Simulation summary

Ca$_{19}$Ag$_{8}$N$_{7}$ [Fm-3m] by r2SCAN -> permittivity at 633 nm (ε1) -3.0, permittivity at 633 nm (ε2) 16
Ta$_{4}$Cr [I4/m] by r2SCAN -> permittivity at 633 nm (ε1) 0.01, permittivity at 633 nm (ε2) 19
Hf$_{3}$AsP$_{2}$ [P6$_{3}$/mmc] by r2SCAN -> permittivity at 633 nm (ε1) -7.1, permittivity at 633 nm (ε2) 13
RuRhPt [Imm2] by r2SCAN -> permittivity at 633 nm (ε1) -33, permittivity at 633 nm (ε2) 39
Mn6GaGe [P-6m2] by r2SCAN -> permittivity at 633 nm (ε1) 1.4, permittivity at 633 nm (ε2) 19
FeCo$_{5}$ [P-3m1] by r2SCAN -> permittivity at 633 nm (ε1) -2.6, permittivity at 633 nm (ε2) 13
Ca3Ag8Zn3 [Immm] by r2SCAN -> permittivity at 633 nm (ε1) -17, permittivity at 633 nm (ε2) 9.1
CaB$_{4}$ [P4/mbm] by r2SCAN -> permittivity at 633 nm (ε1) 5.8, permittivity at 633 nm (ε2) 6.4
V$_{3}$MoGa$_{2}$C$_{2}$ [P3m1] by r2SCAN -> permittivity at 633 nm (ε1) 7.7, permittivity at 633 nm (ε2) 20
CaPdSn [Pnma] by r2SCAN -> permittivity at 633 nm (ε1) -1.9, permittivity at 633 nm (ε2) 11
HfFeGe [I4/mmm] by r2SCAN -> permittivity at 633 nm (ε1) 1.7, permittivity at 633 nm (ε2) 17
La$_{2}$AgAu [Pmc2$_{1}$] by r2SCAN -> permittivity at 633 nm (ε1) -8.1, permittivity at 633 nm (ε2) 13
PdSnSe$_{4}$ [P2/m] by r2SCAN+rVV10 -> permittivity at 633 nm (ε1) 2.5, permittivity at 633 nm (ε2) 23
MgZr2Pd2Zn2 [C2/m] by r2SCAN -> permittivity at 633 nm (ε1) -5.2, permittivity at 633 nm (ε2) 20
Ca2Ni3CuSn4 [P-4m2] by r2SCAN -> permittivity at 633 nm (ε1) -6.0, permittivity at 633 nm (ε2) 10
YMg$_{2}$Rh$_{4}$Sn [R-3m] by r2SCAN -> permittivity at 633 nm (ε1) -0.67, permittivity at 633 nm (ε2) 16